Co3Sb4Th3 (space group I-43d, no. 220), 121Sb Mössbauer parameters by r2SCAN meta-GGA -> isomer shift (IS) at the Sb site relative to InSb 1.42 mm/s, Sb quadrupole coupling constant 2.86 mm/s, EFG Vzz (Sb) -6.51 ×10²¹ V/m², ηQ(Sb) 0.00
As3Co6MgSb (space group P-6m2, no. 187), 121Sb Mössbauer parameters by r2SCAN meta-GGA -> isomer shift (IS) at the Sb site relative to InSb 3.17 mm/s, Sb quadrupole coupling constant 1.48 mm/s, EFG Vzz (Sb) -3.37 ×10²¹ V/m², ηQ(Sb) 0.03
half-Heusler MnPtSb, 121Sb Mössbauer parameters by r2SCAN meta-GGA -> isomer shift (IS) at the Sb site relative to InSb 1.40 mm/s, Sb quadrupole coupling constant 0.00 mm/s
Br6NpSb (space group C2, no. 5), 121Sb Mössbauer parameters by r2SCAN+rVV10 -> isomer shift (IS) at the Sb site relative to InSb -9.72 mm/s, Sb quadrupole coupling constant 0.36 mm/s, EFG Vzz (Sb) -0.83 ×10²¹ V/m², ηQ(Sb) 0.39
SbScSr (space group P4/nmm, no. 129), 121Sb Mössbauer parameters by r2SCAN+rVV10 -> isomer shift (IS) at the Sb site relative to InSb 1.75 mm/s, Sb quadrupole coupling constant -1.73 mm/s, EFG Vzz (Sb) 3.94 ×10²¹ V/m², ηQ(Sb) 0.00
ClO2RaSb (space group Cmcm, no. 63), 121Sb Mössbauer parameters by r2SCAN meta-GGA -> isomer shift (IS) at the Sb site relative to InSb -2.32 mm/s, Sb quadrupole coupling constant 13.08 mm/s, EFG Vzz (Sb) -29.8 ×10²¹ V/m², ηQ(Sb) 0.29
SbScTi2 (space group Cmcm, no. 63), 121Sb Mössbauer parameters by r2SCAN meta-GGA -> isomer shift (IS) at the Sb site relative to InSb 2.08 mm/s, Sb quadrupole coupling constant -1.67 mm/s, EFG Vzz (Sb) 3.80 ×10²¹ V/m², ηQ(Sb) 0.03
Ag3F12Sb (space group P-1, no. 2), 121Sb Mössbauer parameters by r2SCAN meta-GGA -> isomer shift (IS) at the Sb site relative to InSb 9.81 mm/s, Sb quadrupole coupling constant 2.46 mm/s, EFG Vzz (Sb) -5.61 ×10²¹ V/m², ηQ(Sb) 0.53
C4H16In2N2Sb2Se7 (space group C2/c), 121Sb Mössbauer spectrum by r2SCAN+rVV10 -> isomer shift (IS) at the Sb site relative to InSb -4.27 mm/s, Sb quadrupole coupling constant 9.64 mm/s, EFG Vzz (Sb) -22.0 ×10²¹ V/m², ηQ(Sb) 0.07
Mg2SbTe6Tl3 (space group C2/m, no. 12), 121Sb Mössbauer parameters by r2SCAN+rVV10 -> isomer shift (IS) at the Sb site relative to InSb -5.32 mm/s, Sb quadrupole coupling constant 0.78 mm/s, EFG Vzz (Sb) -1.78 ×10²¹ V/m², ηQ(Sb) 0.06
Ba2MgO6Sb (space group R-3m, no. 166), 121Sb Mössbauer parameters by r2SCAN meta-GGA -> isomer shift (IS) at the Sb site relative to InSb 8.11 mm/s, Sb quadrupole coupling constant 0.46 mm/s, EFG Vzz (Sb) -1.05 ×10²¹ V/m², ηQ(Sb) 0.00
As3Rh4Sb (space group Pm, no. 6), 121Sb Mössbauer parameters by r2SCAN meta-GGA -> isomer shift (IS) at the Sb site relative to InSb 1.08 mm/s, Sb quadrupole coupling constant 6.09 mm/s, EFG Vzz (Sb) -13.9 ×10²¹ V/m², ηQ(Sb) 0.67
BaF7Sb (space group P21/c, no. 14), 121Sb Mössbauer parameters by r2SCAN meta-GGA -> isomer shift (IS) at the Sb site relative to InSb 9.95 mm/s, Sb quadrupole coupling constant -1.51 mm/s, EFG Vzz (Sb) 3.44 ×10²¹ V/m², ηQ(Sb) 0.82
K2NaSbSe4 (space group I-42m), 121Sb Mössbauer spectrum by r2SCAN+rVV10 -> isomer shift (IS) at the Sb site relative to InSb 1.57 mm/s, Sb quadrupole coupling constant 0.25 mm/s, EFG Vzz (Sb) -0.58 ×10²¹ V/m², ηQ(Sb) 0.00
Ba2GaSb2 (space group Ibam, no. 72), 121Sb Mössbauer parameters by r2SCAN+rVV10 -> isomer shift (IS) at the Sb site relative to InSb 0.66 mm/s, Sb quadrupole coupling constant 9.15 mm/s, EFG Vzz (Sb) -20.9 ×10²¹ V/m², ηQ(Sb) 0.61
F12FeSb2 (space group P-1, no. 2), 121Sb Mössbauer parameters by r2SCAN+rVV10 -> isomer shift (IS) at the Sb site relative to InSb 9.65 mm/s, Sb quadrupole coupling constant -2.19 mm/s, EFG Vzz (Sb) 5.01 ×10²¹ V/m², ηQ(Sb) 0.26